Calculated properties

Sr2ZnP2 in Ibam, Zn on Sr's site, in the growth that favours it most
functional: r2SCAN+rVV10 with HSE06 band edges
remark: further charges may be stable
E_f(q = 0, EF = E_VBM): 1.60 eV
E_f(q = -1, EF = E_VBM): 2.52 eV
E_f(q = -2, EF = E_VBM): 3.38 eV